| formula | space group | method | effective mass of electrons [m0] |
|---|---|---|---|
| La₃Mo₄O₁₆F | P1̄ | DFT-r2SCAN | 9.20 |
| RbCeSe₂ | P6₃/mmc | r2SCAN+rVV10 | 17.00 |